Calculated properties

| Crystal | Symmetry | Case | Theory | Remark | γ_surf [J m⁻²] |
|---|---|---|---|---|---|
| Ca3V2O8 | C2/m | (310) surface | DFT (r2SCAN) | - | 0.7 |
| CaAl2As2 | R-3m | (10-14) surface | DFT (r2SCAN) | - | 0.6 |
| YZr5N4 | C2/m | (401) surface | DFT (r2SCAN) | - | 2.0 |
| NaLi₂Bi | Fm3̄m | (100) face | DFT (r2SCAN) | - | 0.6 |
| MoCr₄ | I4/m | (101) face, 10.6 Å film | MACE-MPA-0 (machine-learned potential) | - | 3.1 |
| Mn2Co | Cmcm | (001) surface | DFT (r2SCAN) | - | 2.0 |
| SrZnBiH | P4/nmm | (100) face | DFT (r2SCAN) | - | 0.5 |
| SrCu₂S₂ | I4₁/amd | (001) face | DFT (r2SCAN) | - | 0.5 |
| Ti8NbGa2SbH3 | P4/mmm | (001) surface | DFT (r2SCAN) | - | 1.6 |
| ZrW₂O₆ | P2₁/c | (010) face | DFT (r2SCAN) | - | 1.7 |
| MnFe(BO₃)₂ | P1̄ | (011) face, terminated by 2 O over MnFeB₂O₂ | r2SCAN+U | - | 0.6 |
| La₃Ti₂Ge₂Si₂N₁₁ | Pba2 | (201) face | DFT (r2SCAN) | - | 1.7 |
| Ti₂Mn₃Al | P6₃/mmc | (112̄1) face, no spin | DFT-PBEsol | - | 2.9 |
| NiMn₂S₄ | Imma | (101) face | DFT (r2SCAN) | perhaps lowered by a distortion | 0.9 |
| Zr₅N₂ | C2/c | (111̄) face | r2SCAN+rVV10 | - | 2.2 |
| Dy₁₅SbO₂₄ | R3 | (0001) face | DFT (r2SCAN) | - | 1.1 |